DFT results

r2SCAN gives NiCu3 (#221) a colour CIELAB (L*) of 84, a colour CIELAB (a*) of -4, a colour CIELAB (b*) of 2 and a colour CIELAB (C*) of 4.

r2SCAN gives VMoNi (P4/nmm) a colour CIELAB (L*) of 84, a colour CIELAB (a*) of -1, a colour CIELAB (b*) of 2 and a colour CIELAB (C*) of 3.

r2SCAN predicts that Y2CuSn3 (Fmmm) has a colour CIELAB (L*) of 80, a colour CIELAB (a*) of 1, a colour CIELAB (b*) of 5 and a colour CIELAB (C*) of 5.

r2SCAN predicts that ZrTi5Co4 (#123) has a colour CIELAB (L*) of 76, a colour CIELAB (a*) of 1, a colour CIELAB (b*) of -3 and a colour CIELAB (C*) of 3.

r2SCAN gives MgPt3Zn2 (#65) a colour CIELAB (L*) of 81, a colour CIELAB (a*) of 0.00, a colour CIELAB (b*) of 5 and a colour CIELAB (C*) of 5.

r2SCAN predicts that Ca2RhIn6 (#164) has a colour CIELAB (L*) of 81, a colour CIELAB (a*) of 3, a colour CIELAB (b*) of 2 and a colour CIELAB (C*) of 4.

r2SCAN predicts that ScIrZnGa (F-43m) has a colour CIELAB (L*) of 73, a colour CIELAB (a*) of -1, a colour CIELAB (b*) of -2 and a colour CIELAB (C*) of 3.

r2SCAN gives LiY4Ru3 (#123) a colour CIELAB (L*) of 78, a colour CIELAB (a*) of -3, a colour CIELAB (b*) of 8 and a colour CIELAB (C*) of 9.